formula; symmetry; case; theory; result
Cs₁₁K₃; Immm, no. 71; -; r²SCAN; "Bader partial charge averaged over Cs sites 0.19 e; Bader partial charge averaged over K sites -0.70 e"
Mg₂BeHgZn₂Te₆; C2, no. 5; [100]–[010] shear strain: +4.5%; r²SCAN; theoretical minimum direct energy gap 1.530 eV